Calculated properties

AlN, doped with 10^16.5 cm⁻³ Mg, grown at 1150 °C with anion share 0.8 and 10^−1 bar of hydrogen, annealed at 800 °C
functional: HSE (33% exact exchange)
remark: hydrogen from H2 or its compound with the anion, whichever gives it the lower chemical potential
acceptor level: 0.908 eV

CuInSe2 doped to 10^15 cm⁻³ with zinc and prepared at a growth temperature of 350 °C, a copper share of 0.86 and an anion share of 1
functional: HSE (33% exact exchange)
acceptor level: 0.0386 eV

cubic BN crystal with 10^17.1 beryllium atoms per cubic centimeter, grown at a temperature of 1700 °C and an anion share of 1
functional: VASP (PBEsol with hybrid band edges)
acceptor level: 0.378 eV

GaAs grown at 750 °C (anion share 0.8) with Be at a doping level of 10^17.5 cm⁻³
functional: HSE (33% exact exchange) with PBEsol spin-orbit shift
acceptor level: 0.0205 eV

4H-SiC:Ga ([Ga] = 10^19.4 cm⁻³, growth temperature 1200 °C, anion share 1)
functional: HSE06 with charged-cell correction
acceptor level: 0.312 eV

CuGaSe2 doped to 10^16.5 cm⁻³ with magnesium and prepared at a growth temperature of 925 °C, a copper share of 1 and an anion share of 1
functional: VASP (PBEsol)
acceptor level: 0.0408 eV

Cu2O doped to 10^19.6 cm⁻³ with sodium, grown at 600 °C in 10^−0.5 bar of hydrogen with the anion chemical potential a fraction 1 of the way from the anion-poor to the anion-rich limit, and subsequently annealed at 550 °C
functional: VASP (PBEsol)
remark: hydrogen from H2 or its compound with the anion, whichever gives it the lower chemical potential
acceptor level: 0.145 eV